At the r²SCAN level, Bi3TaO7 [P-1] shows a me* of 1.50 mₑ.
At the r2SCAN+rVV10 level, Rb2Pt3NpS6 [Fmmm] shows a me* of 11.00 mₑ.
At the r²SCAN level, Ba2(HF)3(AsF6)(BF4)2F [P6_3/mmc] shows a me* of 13.00 mₑ.
At the HSE level, GaAl3P2As2 [Amm2] shows a me* of 0.31 mₑ.
At the DFT-LDA level, Zn2HgS3 [P1] shows a me* of 0.19 mₑ.
At the r2SCAN-L level, Ga3Al4P6As [R3m] shows a me* of 0.37 mₑ.
At the mBJ level, magnesium selenide (MgSe) [R3m] shows a me* of 0.27 mₑ.
At the r²SCAN level, SnP2O6 [Cc] shows a me* of 1.50 mₑ.
According to BEEF-vdW, InGeTe3 [P-31m] has a me* of 0.08 mₑ.
According to r²SCAN, Zr2CoIrSb2 [Pm] has a me* of 2.30 mₑ.
At the HSE level, CdAuF5 [P-1] shows a me* of 1.74 mₑ.
According to r²SCAN, NaMgAsO4 [Pnma] has a me* of 0.45 mₑ.
At the r²SCAN level, CsDyMo2O8 [P2/c] shows a me* of 3.20 mₑ.
According to r2SCAN+U, SrMnB2O5 [Pbca] has a me* of 0.52 mₑ.
According to r²SCAN, PrMo2SbO9 [C2/c] has a me* of 3.50 mₑ.
At the r2SCAN+rVV10 level, AuN2Te [P-1] shows a me* of 0.76 mₑ.